Computed values

Calculations on HfZr3S3Se5 in P3m1 with r²SCAN+D3(BJ) yield an electron effective mass of 0.57 m_e.
Calculations on ZnSnO2 in C2/m with strained cells' stresses (r²SCAN) yield a longitudinal modulus, as AMSET was given it of 69 GPa.
Calculations on SrZnAl3 in Cmcm with r2SCAN yield an interband ε2 (3 eV) of 21 and an interband ε2 (5 eV) of 4.4.
With HSE06, we obtain for substitutional N on the O site in beta-NaGaO2 (4a position with (x, y, z) = (0.11, 0.16, 0.44)) a transition level above valence band (+1/0) of 1.09 eV, a transition level below conduction band (+1/0) of 3.57 eV, a transition level above valence band (0/-1) of 3.18 eV and a transition level below conduction band (0/-1) of 1.48 eV.
With PBEsol, we obtain for MgYZn in P-62m a volume of 21.9 Å³/atom.
Calculations on C6H6Cl2CuN4 in P21 with r²SCAN+rVV10 yield a mean Bader basin volume (Cu) of 11.1 Å³, a mean Bader basin volume (C) of 9.0 Å³, a mean Bader basin volume (N) of 12.8 Å³, a mean Bader basin volume (H) of 4.9 Å³ and a mean Bader basin volume (Cl) of 30.4 Å³.
With r2SCAN, we obtain for CaTiO3 in P4mm (remark: has imaginary modes) a most imaginary phonon frequency of -154 cm-1, a highest phonon frequency of 881 cm-1 and a highest longitudinal phonon frequency at gamma of 854 cm-1.
With r2SCAN, we obtain for Mg3Zr2TiN6 in C2/m a mean Bader charge (Mg) of 1.72 e, a mean Bader charge (Zr) of 2.32 e, a mean Bader charge (Ti) of 2.07 e and a mean Bader charge (N) of -1.98 e.
Calculations on RbVBr3 in P63cm (at 300 K) with r²SCAN+U+rVV10 yield a median free path (heat carriers) of 2.1 nm, a median speed (heat carriers) of 1.3 km/s and a median lifetime (heat carriers) of 1.6 ps.
Calculations on the (11-1) surface of Sn3(P2O7)2 in P21/c (ending in O over SnO, P and SnO) with r2SCAN yield an outer atoms move out from slab middle (O) of -0.62 Å.
With r²SCAN+D4, we obtain for the (001) surface of BaZnCl4 in Pbcn (3.4 Å film) a surface ionization energy of 7.60 eV.
Calculations on O vacancy in BaLu2O4 in Pnma (site 4c at 0.07 0.25 0.57) with HSE06 (remark: further charges may be stable) yield a transition level above valence band (+2/+1) of 2.95 eV, a transition level below conduction band (+2/+1) of 1.77 eV, a transition level above valence band (+1/0) of 4.01 eV and a transition level below conduction band (+1/0) of 0.71 eV.
Calculations on Zr2Pt2Ge in P4/mbm with r2SCAN yield a field gradient Vzz (Zr) of 9.53 ×10²¹ V/m², a field gradient's asymmetry (Zr) of 0.71, a quadrupole coupling size (Zr) of 40.6 MHz, a highest NQR line (Zr) of 11.3 MHz and a field gradient's asymmetry (Ge) of 0.00.
With r2SCAN, we obtain for BaCa2AgF8 in P-1 a bulk over shear modulus of 2.29, a longitudinal sound speed of 4.64 km/s, a transverse sound speed of 2.44 km/s, a mean sound speed of 2.72 km/s, a Debye temperature of 327 K and a minimum lattice thermal conductivity of 0.86 W/(m K).
Calculations on Ca2Li2STeF2 in P4mm with rev-vdW-DF2 yield a formation energy of -2.49 eV/atom.
With r²SCAN+rVV10, we obtain for Fr2Pb2O3 in I213 a field gradient Vzz (Fr) of 2.34 ×10²¹ V/m², a field gradient's asymmetry (Fr) of 0.00, a field gradient Vzz (Pb) of -29.2 ×10²¹ V/m², a field gradient's asymmetry (Pb) of 0.00, a field gradient Vzz (O) of 10.1 ×10²¹ V/m² and a field gradient's asymmetry (O) of 0.03.
Calculations on a (10-1)-oriented Ca2ScWO6 surface in P21/c (terminated by O over O and O) with r²SCAN+U yield a tensile surface stress averaged over directions of 2.5 N/m.
Calculations on ilmenite ZnSnO3 (under +0.75% shear between [11-20] and [0001]) with PET-OMat-S (machine-learned potential) yield an energy relative to the unstrained cell of 0.041 meV/atom and a shear stress of 0.147 GPa.
Calculations on an O interstitial in Zn3(AsO4)2 in P21/c with HSE06 yield a transition level above valence band (+1/0) of 1.67 eV, a transition level below conduction band (+1/0) of 2.72 eV, a transition level above valence band (0/-2) of 2.88 eV and a transition level below conduction band (0/-2) of 1.50 eV.
With r2SCAN, we obtain for Ca2Pt4InGa3 in P-4m2 an elastic constant (C11) of 128 GPa, an elastic constant (C12) of 97.0 GPa, an elastic constant (C13) of 104 GPa, an elastic constant (C33) of 175 GPa, an elastic constant (C44) of 37.2 GPa and an elastic constant (C66) of 43.0 GPa.
Calculations on OsAs3 in Im-3 with r2SCAN yield a volume of 19.5 Å³/atom.
With PBEsol, we obtain for Zr7In in Fm-3m a bulk modulus of 100 GPa.
With OFR2, we obtain for Zr4BN3 in Pm-3m (pressure: 6 GPa) a density of states within about 0.2 eV of the Fermi level of 0.309 states/eV per atom.
Calculations on YCrFeSi2 in I-4m2 with r2SCAN yield a states at the Fermi level of 0.39 per eV per atom.